Simulation summary

With r²SCAN, we obtain for Ag3 Cu1 [C2/m] a mean Bader basin volume (Cu) of 12.5 Å³ and a mean Bader basin volume (Ag) of 17.0 Å³.

Calculations on CaLaMg17 [R3m] with r²SCAN yield a mean Bader basin volume (Ca) of 18.4 Å³, a mean Bader basin volume (La) of 30.8 Å³ and a mean Bader basin volume (Mg) of 17.8 Å³.

Calculations on Ag12 Au3 Pd1 [P4/mmm] with r²SCAN yield a mean Bader basin volume (Pd) of 17.4 Å³, a mean Bader basin volume (Ag) of 16.4 Å³ and a mean Bader basin volume (Au) of 19.8 Å³.

With r2SCAN+rVV10, we obtain for Ba1 Ge1 Ni1 Sr1 [R3m] a mean Bader basin volume (Ba) of 40.7 Å³, a mean Bader basin volume (Sr) of 39.6 Å³, a mean Bader basin volume (Ni) of 21.5 Å³ and a mean Bader basin volume (Ge) of 30.5 Å³.

With r²SCAN, we obtain for Al2 Cu2 Ni3 [C2/m] a mean Bader basin volume (Ni) of 13.7 Å³, a mean Bader basin volume (Cu) of 13.8 Å³ and a mean Bader basin volume (Al) of 6.2 Å³.

With r2SCAN+rVV10, we obtain for Ca2 La1 Na1 Se4 [P2/m] a mean Bader basin volume (Na) of 9.5 Å³, a mean Bader basin volume (Ca) of 13.9 Å³, a mean Bader basin volume (La) of 21.9 Å³ and a mean Bader basin volume (Se) of 38.7 Å³.

With r²SCAN, we obtain for Sn1 Zn2 Zr2 [Cmmm] a mean Bader basin volume (Zr) of 16.7 Å³, a mean Bader basin volume (Zn) of 17.2 Å³ and a mean Bader basin volume (Sn) of 26.3 Å³.

With r²SCAN, we obtain for C3 V7 [Pnma] a mean Bader basin volume (V) of 10.0 Å³ and a mean Bader basin volume (C) of 10.9 Å³.

Calculations on C12H9Br2IN2Zn [P-1] with r2SCAN+rVV10 yield a mean Bader basin volume (N) of 13.8 Å³, a mean Bader basin volume (H) of 6.2 Å³, a mean Bader basin volume (Zn) of 12.8 Å³, a mean Bader basin volume (C) of 10.5 Å³, a mean Bader basin volume (I) of 44.2 Å³ and a mean Bader basin volume (Br) of 39.4 Å³.

With r²SCAN, we obtain for FrNb(AsO4)2 [C2/m] a mean Bader basin volume (Fr) of 42.0 Å³, a mean Bader basin volume (Nb) of 8.8 Å³, a mean Bader basin volume (As) of 8.2 Å³ and a mean Bader basin volume (O) of 17.3 Å³.

With r²SCAN, we obtain for Cu1 O24 P6 V3 [R3] a mean Bader basin volume (Cu) of 7.3 Å³, a mean Bader basin volume (V) of 6.1 Å³, a mean Bader basin volume (P) of 2.8 Å³ and a mean Bader basin volume (O) of 15.3 Å³.

Calculations on Fe4Ni15Si [P4/mmm] with r²SCAN yield a mean Bader basin volume (Fe) of 10.1 Å³, a mean Bader basin volume (Ni) of 10.9 Å³ and a mean Bader basin volume (Si) of 11.0 Å³.